Simulation summary

Calculations on the rubidium iron oxide Rb3FeO4 (I4/mmm) with GGA-PBEsol yield a maximum site-projected spin moment of 2.893 μ_B.